DFT results

Within r2SCAN+U, orthorhombic TlRa2Cu2CmO7 (Pmm2, orthorhombic) is found to have an energy above the ground-state hull of 3 meV/atom, a mass per unit volume of 9.46 g/cm³, a total magnetic moment of 0.00 μB per formula unit and a formation energy E_f calculated with spin–orbit coupling (SOC) of -1.989 eV per atom.

monoclinic Fe4AlGe (C2/m, monoclinic) was studied in r2SCAN, where its Ge 4p orbital occupancy per atom equals 3.2 and its EF-referenced center of mass of the occupied Ge 4p partial DOS equals -4.84 eV.

fergusonite YNbO4 (C2/c, monoclinic) was studied in r2SCAN, where its G equals 63 GPa and its Young modulus equals 166 GPa.

Within r2SCAN, Ba4Cd2Sb3P (Cm) (remark: without LO-TO splitting) is found to have a highest optical phonon frequency at Γ of 226 1/cm.

orthorhombic LaYTi2O6 (Pmc2_1, orthorhombic) was studied in r2SCAN+U, where its shortest Ti–O bond length equals 2.01 Å, its shortest Y–O bond length equals 2.25 Å and its shortest La–O bond length equals 2.38 Å.

Within r2SCAN, monoclinic YMgAu4 (C2/m, monoclinic) is found to have a formation energy per atom of -0.68 eV per atom.

orthorhombic PtBi2 (Pnnm, orthorhombic) was studied in r2SCAN+rVV10, where its average Bader volume of Pt equals 24.3 Å^3 and its average Bader volume of Bi equals 27.5 Å^3.

rhombohedral TiV2MoO6 (R3, rhombohedral) was studied in HSE06 (remark: doubtful), where its magnetic moment per atom equals 0.20 μB per atom.

Within HSE06, wurtzite-stannite Cu2ZnGeS4 (Pmn2_1, orthorhombic) is found to have a calculated Eg of 1.83 eV. Experiment gives Cu2ZnGeS4 (Pmn21) a band gap of 2.25 eV (wurtz-stannite, direct).

Within r2SCAN and r2SCAN+rVV10, hexagonal W2Se3S (P-6m2, hexagonal) (remark: signs depend on the cell's orientation) is found to have a r22^ion of -0.01 pm/V.

tetragonal Ti2NiIrCu2Al2 (P-4m2, tetragonal) was studied in r2SCAN, where its Ti 3d projected DOS at the Fermi level (states/eV per Ti atom) equals 1.26, its Ni 3d projected DOS at the Fermi level (states/eV per Ni atom) equals 0.38, its Ir 5d projected DOS at the Fermi level (states/eV per Ir atom) equals 0.51, its Cu 3d projected DOS at the Fermi level (states/eV per Cu atom) equals 0.27 and its Al 3p projected DOS at the Fermi level (states/eV per Al atom) equals 0.38.

the (010) orthorhombic BiScO4 surface (Cmmm, orthorhombic) (outermost layer O, subsurface BiScO2) was studied in r2SCAN, where its E_surf equals 0.73 J/m².

Cd on K's site in K2Cd(SeO3)2 (R-3m) was studied in r2SCAN with HSE06 band edges, where its zero-phonon line for hole capture in charge state 0 equals 3.13 eV, its lattice reorganization energy λ (h⁺ capture, initial q = 0) equals 1.13 eV, its average phonon energy for hole capture in charge state 0 equals 38 meV, its classical energy barrier for hole capture by multiphonon emission at charge 0 equals 0.89 eV, its luminescence band maximum for radiative capture of a hole by the defect with charge 0 equals 2.00 eV and its PL FWHM (300 K, hole capture, initial charge 0) equals 0.62 eV.

Within r2SCAN, rhombohedral K6PaO6 (R-3, rhombohedral) is found to have a saturation magnetization of 0.046 T.

Within r2SCAN+rVV10 with HSE06 band edges, Sn_Sb in monoclinic Sb2S3 (C2/m, monoclinic) (site 4i at 0.25 0 0.68, in the growth that favours it most) (remark: further charges may be stable) is found to have a formation energy (EF = Eg/2) of 0.48 eV.

Within r2SCAN+rVV10, orthorhombic BiO(IO3) (Pca2_1, orthorhombic) is found to have an energy above the ground-state hull of 0.0 meV/atom, a cohesive energy of the solid of 3.43 eV per atom, a mass per unit volume of 7.52 g/cm³ and a formation energy E_f calculated with spin–orbit coupling (SOC) of -0.768 eV per atom.

the (20-1) monoclinic Ba3Zn4Si2 surface (C2/m, monoclinic) (outermost layer Zn, subsurface Ba) was studied in r2SCAN, where its E_surf equals 0.76 J/m².

Within r2SCAN+U, K2CuFeCl6 (Fm-3m) is found to have an energy above the ground-state hull of 45 meV/atom and a mass per unit volume of 2.92 g/cm³.

The Sr_Hf–La_Hf center in monoclinic HfO2 was studied in HSE06 (remark: the host may rearrange around La_Hf–Sr_Hf(0); the host may rearrange around La_Hf(+2); the host may rearrange around Sr_Hf(+2)), where its Eb for Fermi level at the host's own trapped hole's level (positive means attraction) equals -0.39 eV.

Within HSE06, Pm_Nb in R-Nb2O5 (remark: further charges may be stable; 4f levels left out) is found to have a (2-/0) thermodynamic transition level above the valence band edge of 1.83 eV and a (2-/0) thermodynamic transition level below the conduction band edge of 1.99 eV.

Within r2SCAN, GeO2 (C2/c) is found to have a magnetic moment per atom of 0.00 μB per atom.

Within PET-MAD-S 1.6 (machine-learned potential), trigonal Na3ClF2 (P-3m1, trigonal) is found to have a min. optical phonon freq. at Γ (imag. as negative) of 114.0 1/cm.

SD-Li2PO2N (at 300 K) was studied in r2SCAN, where its lattice contribution to the thermal conductivity equals 19 W m⁻¹ K⁻¹, its lattice thermal conductivity without isotope scattering equals 19 W m⁻¹ K⁻¹, its lattice thermal conductivity at a grain size of 100 nm equals 11 W m⁻¹ K⁻¹, its phonon thermal diffusivity equals 6.9 mm²/s, its isochoric volumetric heat capacity equals 2.71 MJ/(m³ K) and its heat-capacity-weighted anharmonic phonon linewidth as a percentage of frequency equals 1.0.

cubic ZrOSe (P2_13, cubic) was studied in r2SCAN+rVV10, where its formation energy per atom equals -2.67 eV per atom.